First-principles data

r²SCAN gives FrKSnO3 (C2/c) a conduction-band effective mass of 0.38 m_0.
HSE06 gives BaCa2SrNb2O9 (P-3m1) a conduction-band effective mass of 0.74 m_0.
mBJ gives TiHfYKO6 (F-43m) a conduction-band effective mass of 0.65 m_0.
r2SCAN+rVV10 predicts that HgSiPH (P3m1) has a conduction-band effective mass of 0.23 m_0.
LDA gives In2NaI3 (Immm) a conduction-band effective mass of 0.33 m_0.
r²SCAN gives PbSrTeO6 (P312) a conduction-band effective mass of 0.44 m_0.
SG4 predicts that Mg2YSbO6 (R3) has a conduction-band effective mass of 0.42 m_0.
PBEsol gives Ba2KO6Br (R-3) (in the KBa2O6I lattice) a conduction-band effective mass of 0.68 m_0.
r²SCAN predicts that AuCdF5 (P-1) (remark: doubtful) has a conduction-band effective mass of 4.20 m_0.
MGGAC gives SnHf2SSe5 (P3m1) (-2% biaxial strain parallel to (0001)) a conduction-band effective mass of 0.46 m_0.
r2SCAN+U gives CuCrF5 (C2/c) a conduction-band effective mass of 2.80 m_0.
r2SCAN+D3(BJ) predicts that MgSiO3 post-perovskite (Cmcm) (+2.4% uniaxial strain along [100], other dimensions held) has a conduction-band effective mass of 0.39 m_0.